Calculated properties

compound & symmetry & method & result \\
\hline
RbPu(CO3)2 & C2/c & r²SCAN+U & sizes of spin moments (with spin-orbit coupling, Pu) 4.31 μB \\
Tl2RuBr2F4 & No. 2 & r2SCAN & sizes of spin moments (with spin-orbit coupling, Ru) 1.11 μB \\
FeAu2ScO6 & No. 15 & r²SCAN+U & sizes of spin moments (with spin-orbit coupling, Fe) 3.90 μB \\
KCr2HfO8 & C2/m & r²SCAN+U & sizes of spin moments (with spin-orbit coupling, Cr) 0.43 μB; net spin moment (with spin-orbit coupling) 1.00 μB per formula unit \\
NaAg2ThCl8 & P2/m & r²SCAN+rVV10 & sizes of spin moments (with spin-orbit coupling, Ag) 0.22 μB \\
ZrCoIrAl & No. 216 & r2SCAN & sizes of spin moments (with spin-orbit coupling, Co) 1.48 μB \\
HfCoCuAl & F-43m & r2SCAN & sizes of spin moments (with spin-orbit coupling, Co) 1.38 μB \\
Ba2MnAu3Sb4 & No. 115 & r²SCAN+rVV10 & sizes of spin moments (with spin-orbit coupling, Mn) 4.19 μB \\
CoNi5Ir6 & No. 71 & r2SCAN & sizes of spin moments (with spin-orbit coupling, Co) 2.09 μB; net spin moment (with spin-orbit coupling) 2.00 μB per formula unit \\
ZrAgAu & No. 11 & r2SCAN & sizes of spin moments (with spin-orbit coupling, Zr) 0.29 μB \\
KNpN2 & C2/m & r2SCAN & sizes of spin moments (with spin-orbit coupling, Np) 1.56 μB \\
LuCu6O8I & No. 225 & r2SCAN & sizes of spin moments (with spin-orbit coupling, Cu) 0.45 μB; net spin moment (with spin-orbit coupling) 3.99 μB per formula unit \\
K2PuAl2Sb4 & No. 12 & r²SCAN+rVV10 & sizes of spin moments (with spin-orbit coupling, Pu) 4.62 μB \\
CsMn2PuCl8 & No. 148 & r²SCAN+U+rVV10 & sizes of spin moments (with spin-orbit coupling, Mn) 4.26 μB; sizes of spin moments (with spin-orbit coupling, Pu) 4.56 μB \\
MnPtZnGa & No. 119 & r2SCAN & sizes of spin moments (with spin-orbit coupling, Mn) 3.84 μB \\
AuVI6 & No. 12 & r²SCAN+U+rVV10 & sizes of spin moments (with spin-orbit coupling, V) 2.05 μB \\
InNpSnCl6 & No. 163 & r²SCAN+U & sizes of spin moments (with spin-orbit coupling, Np) 3.58 μB; net spin moment (with spin-orbit coupling) 3.88 μB per formula unit \\
WCoPt2 & I4/mmm & r2SCAN & sizes of spin moments (with spin-orbit coupling, Co) 1.70 μB \\
CrW3S8 & No. 187 & r²SCAN+rVV10 & sizes of spin moments (with spin-orbit coupling, Cr) 1.70 μB \\
Sr2TaMoO6 & No. 225 & r²SCAN+U & sizes of spin moments (with spin-orbit coupling, Mo) 1.60 μB \\
KPuVO5 & No. 15 & r²SCAN+U & sizes of spin moments (with spin-orbit coupling, Pu) 3.29 μB; net spin moment (with spin-orbit coupling) 3.85 μB per formula unit \\
PaPuGe2O8 & No. 119 & r2SCAN & sizes of spin moments (with spin-orbit coupling, Pa) 0.15 μB; sizes of spin moments (with spin-orbit coupling, Pu) 4.10 μB; net spin moment (with spin-orbit coupling) 4.81 μB per formula unit \\
CrPdPt2 & P4/mmm & r2SCAN & sizes of spin moments (with spin-orbit coupling, Cr) 2.78 μB \\
Pb2PuO5 & C2/m & r²SCAN+U & sizes of spin moments (with spin-orbit coupling, Pu) 1.70 μB \\
NiVTe5 & No. 63 & r²SCAN+rVV10 & sizes of spin moments (with spin-orbit coupling, V) 0.95 μB \\
Eu2YTaO6 & No. 14 & r2SCAN & sizes of spin moments (with spin-orbit coupling, Eu) 6.64 μB \\
WFe14Ge & Cmmm & r2SCAN & sizes of spin moments (with spin-orbit coupling, W) 0.53 μB; net spin moment (with spin-orbit coupling) 34.94 μB per formula unit \\
Ta2NiRu5B2 & P4/mbm & r2SCAN & sizes of spin moments (with spin-orbit coupling, Ni) 0.72 μB \\
Fr3PtO4 & No. 139 & r2SCAN & sizes of spin moments (with spin-orbit coupling, Pt) 0.80 μB; sizes of spin moments (with spin-orbit coupling, O) 0.38 μB \\
Ba2PuNbO6 & No. 12 & r2SCAN & sizes of spin moments (with spin-orbit coupling, Pu) 4.08 μB; net spin moment (with spin-orbit coupling) 4.85 μB per formula unit \\
Sr2PdIrO6 & No. 12 & r2SCAN & sizes of spin moments (with spin-orbit coupling, Ir) 0.96 μB \\
CrPt2Zn & I4/mmm & r2SCAN & sizes of spin moments (with spin-orbit coupling, Cr) 3.08 μB \\